First-principles data

When KI (space group Fm-3m) is calculated with r2SCAN meta-GGA, the conventional cell volume (8 atoms) is 356.8 Å³.